Computed values

compound, space group, method, remark, effective mass of electrons [m_e]
BaCN2 (barium carbodiimide), Pnma, r2SCAN, -, 0.70
Li3Mg2NbO6, Fddd, r2SCAN, -, 1.80
Rb8O3F2, C2/m, r²SCAN+rVV10, -, 0.45
Li2Ge4O9, Pca21, r2SCAN, -, 0.43
NaMoGa2F6, Fm-3m, r2SCAN, -, 0.53
CsAlO2 (caesium aluminate), Fd-3m, r²SCAN+rVV10, -, 0.36
Ba2AlNbO6 (barium aluminum niobate), Fm-3m, HSE06, doubtful, 0.97
Ca4Al6O12(SO4) (tetracalcium trialuminate sulfate), I-4, r2SCAN, -, 0.52